Simulation summary

When ZnAu₂GeO₄ in I4̄2d is calculated with HSE06, the net magnetic moment μ is 0.00 Bohr magnetons per atom. We ran r2SCAN on Sr2Zn7 in Cmcm and found that its net magnetic moment μ is 0.00 Bohr magnetons per atom. When YCoGe in P4/nmm is calculated with r2SCAN, the net magnetic moment μ is 0.00 Bohr magnetons per atom. We ran r2SCAN on Nb₂MoO₆ in P2/c and found that its net magnetic moment μ is 0.00 Bohr magnetons per atom. When K₄CeAc₃O₈ in R3̄m is calculated with r2SCAN+U, the net magnetic moment μ is 0.06 Bohr magnetons per atom. We ran r2SCAN+U on Ni₂InGaO₅ in P2₁/m and found that its net magnetic moment μ is 0.00 Bohr magnetons per atom. We ran HSE06 on Sb₂O₂(SO₄) in C2/c and found that its net magnetic moment μ is 0.00 Bohr magnetons per atom. We ran r2SCAN+rVV10 on MgV₈O₂₀ in Pm (remark: the magnetic order is undecided) and found that its net magnetic moment μ is 0.07 Bohr magnetons per atom. When Fe₅RhPd₂ in I4/mmm is calculated with SCAN+rVV10, the net magnetic moment μ is 2.05 Bohr magnetons per atom. When Li₃Mn₂(CO₃)₃F in Cc is calculated with r2SCAN+U, the net magnetic moment μ is 0.00 Bohr magnetons per atom. We ran r2SCAN on Zn₂Si₂SbAs₃ in C2 and found that its net magnetic moment μ is 0.00 Bohr magnetons per atom. When HgUBr₆ in P1̄ is calculated with r2SCAN+U, the net magnetic moment μ is 0.00 Bohr magnetons per atom.